Simulation summary

ZnInON in Pca21; DFT-r2SCAN; Zn RMS displacement per axis at 298 K 0.083 angstrom; In RMS displacement per axis at 298 K 0.077 angstrom; O RMS displacement per axis at 298 K 0.081 angstrom; N RMS displacement per axis at 298 K 0.081 angstrom
barium antimonide (BaSb) in P-6m2; r²SCAN+rVV10; Ba RMS displacement per axis at 298 K 0.115 angstrom; Sb RMS displacement per axis at 298 K 0.117 angstrom
half-Heusler ScPdSb in F-43m; DFT-r2SCAN; Sc RMS displacement per axis at 298 K 0.078 angstrom; Pd RMS displacement per axis at 298 K 0.080 angstrom; Sb RMS displacement per axis at 298 K 0.073 angstrom
Zn(NO3)2·2H2O in P21/c; r²SCAN+rVV10; Zn RMS displacement per axis at 298 K 0.111 angstrom; N RMS displacement per axis at 298 K 0.110 angstrom; H RMS displacement per axis at 298 K 0.198 angstrom; O RMS displacement per axis at 298 K 0.131 angstrom
Tb2Te4O11 in C2/c; DFT-r2SCAN; Tb RMS displacement per axis at 298 K 0.077 angstrom; Te RMS displacement per axis at 298 K 0.081 angstrom; O RMS displacement per axis at 298 K 0.100 angstrom
arsenopyrite-type RhSb2; DFT-r2SCAN; Rh RMS displacement per axis at 298 K 0.063 angstrom; Sb RMS displacement per axis at 298 K 0.070 angstrom
SrB2S4 in Cccm; DFT-r2SCAN; Sr RMS displacement per axis at 298 K 0.105 angstrom; B RMS displacement per axis at 298 K 0.090 angstrom; S RMS displacement per axis at 298 K 0.092 angstrom
chromium fluoride (Cr2F5) in C2/c; r²SCAN+U; Cr RMS displacement per axis at 298 K 0.086 angstrom; F RMS displacement per axis at 298 K 0.122 angstrom
cubic BaSnO3 in Pm-3m; DFT-r2SCAN; Ba RMS displacement per axis at 298 K 0.073 angstrom; Sn RMS displacement per axis at 298 K 0.050 angstrom; O RMS displacement per axis at 298 K 0.090 angstrom
strontium iron oxide (Sr4Fe4O11) in Cmmm; r²SCAN+U; Sr RMS displacement per axis at 298 K 0.081 angstrom; Fe RMS displacement per axis at 298 K 0.060 angstrom; O RMS displacement per axis at 298 K 0.087 angstrom
hafnium vanadium bromide (HfVBr6) in P-31m; r²SCAN+U+rVV10; Hf RMS displacement per axis at 298 K 0.132 angstrom; V RMS displacement per axis at 298 K 0.135 angstrom; Br RMS displacement per axis at 298 K 0.156 angstrom
In4Sb2S9 in P-3c1; DFT-r2SCAN; In RMS displacement per axis at 298 K 0.115 angstrom; Sb RMS displacement per axis at 298 K 0.123 angstrom; S RMS displacement per axis at 298 K 0.112 angstrom
PdGeF6 in R-3; DFT-r2SCAN; Pd RMS displacement per axis at 298 K 0.085 angstrom; Ge RMS displacement per axis at 298 K 0.079 angstrom; F RMS displacement per axis at 298 K 0.112 angstrom
titanium sulfide (Ti5S8) in C2/m; DFT-r2SCAN; Ti RMS displacement per axis at 298 K 0.085 angstrom; S RMS displacement per axis at 298 K 0.079 angstrom
Sr(H2PO2)2 in C2/c; r²SCAN+rVV10; Sr RMS displacement per axis at 298 K 0.119 angstrom; H RMS displacement per axis at 298 K 0.193 angstrom; P RMS displacement per axis at 298 K 0.122 angstrom; O RMS displacement per axis at 298 K 0.137 angstrom
wurtz-stannite Li2CdGeS4; DFT-r2SCAN; Li RMS displacement per axis at 298 K 0.146 angstrom; Cd RMS displacement per axis at 298 K 0.132 angstrom; Ge RMS displacement per axis at 298 K 0.101 angstrom; S RMS displacement per axis at 298 K 0.116 angstrom
m-GaTe; r²SCAN+rVV10; Ga RMS displacement per axis at 298 K 0.123 angstrom; Te RMS displacement per axis at 298 K 0.120 angstrom
potassium niobium fluoride (K2NbF7) in P21/c; DFT-r2SCAN; K RMS displacement per axis at 298 K 0.144 angstrom; Nb RMS displacement per axis at 298 K 0.110 angstrom; F RMS displacement per axis at 298 K 0.170 angstrom
lithium magnesium silicide (Li2MgSi) in P-43m; DFT-r2SCAN; Li RMS displacement per axis at 298 K 0.153 angstrom; Mg RMS displacement per axis at 298 K 0.103 angstrom; Si RMS displacement per axis at 298 K 0.095 angstrom
zirconium niobium carbide (ZrNb2C2) in Immm; DFT-r2SCAN; Zr RMS displacement per axis at 298 K 0.061 angstrom; Nb RMS displacement per axis at 298 K 0.050 angstrom; C RMS displacement per axis at 298 K 0.061 angstrom
D022 TaPd3; DFT-r2SCAN; Ta RMS displacement per axis at 298 K 0.061 angstrom; Pd RMS displacement per axis at 298 K 0.064 angstrom
zero-dimensional perovskite Cs4SnBr6; r²SCAN+rVV10; Cs RMS displacement per axis at 298 K 0.185 angstrom; Sn RMS displacement per axis at 298 K 0.145 angstrom; Br RMS displacement per axis at 298 K 0.181 angstrom
Ba2SiSe2S2 in P21/m; r²SCAN+rVV10; Ba RMS displacement per axis at 298 K 0.128 angstrom; Si RMS displacement per axis at 298 K 0.108 angstrom; Se RMS displacement per axis at 298 K 0.121 angstrom; S RMS displacement per axis at 298 K 0.143 angstrom
YNi2B2C in I4/mmm; DFT-r2SCAN; Y RMS displacement per axis at 298 K 0.068 angstrom; Ni RMS displacement per axis at 298 K 0.066 angstrom; B RMS displacement per axis at 298 K 0.079 angstrom; C RMS displacement per axis at 298 K 0.074 angstrom
Li3RuO4 in P2/c; DFT-r2SCAN; Li RMS displacement per axis at 298 K 0.123 angstrom; Ru RMS displacement per axis at 298 K 0.060 angstrom; O RMS displacement per axis at 298 K 0.077 angstrom
Hf2TiO6 in P42/mnm; DFT-r2SCAN; Hf RMS displacement per axis at 298 K 0.064 angstrom; Ti RMS displacement per axis at 298 K 0.071 angstrom; O RMS displacement per axis at 298 K 0.074 angstrom
La6Al2GeS14 in P3; DFT-r2SCAN; La RMS displacement per axis at 298 K 0.092 angstrom; Al RMS displacement per axis at 298 K 0.094 angstrom; Ge RMS displacement per axis at 298 K 0.088 angstrom; S RMS displacement per axis at 298 K 0.096 angstrom
Sc2P3N7 in P-421m; DFT-r2SCAN; Sc RMS displacement per axis at 298 K 0.068 angstrom; P RMS displacement per axis at 298 K 0.051 angstrom; N RMS displacement per axis at 298 K 0.069 angstrom
pyrite-type ZnS2; DFT-r2SCAN; Zn RMS displacement per axis at 298 K 0.113 angstrom; S RMS displacement per axis at 298 K 0.084 angstrom
manganese tin selenide (MnSnSe4) in P2/m; r²SCAN+rVV10; Mn RMS displacement per axis at 298 K 0.104 angstrom; Sn RMS displacement per axis at 298 K 0.115 angstrom; Se RMS displacement per axis at 298 K 0.112 angstrom
La3BS6 in Cmc21; DFT-r2SCAN; La RMS displacement per axis at 298 K 0.096 angstrom; B RMS displacement per axis at 298 K 0.095 angstrom; S RMS displacement per axis at 298 K 0.100 angstrom
manganese tantalum tungsten oxide (MnTaWO6) in P42nm; r²SCAN+U; Mn RMS displacement per axis at 298 K 0.078 angstrom; Ta RMS displacement per axis at 298 K 0.063 angstrom; W RMS displacement per axis at 298 K 0.058 angstrom; O RMS displacement per axis at 298 K 0.077 angstrom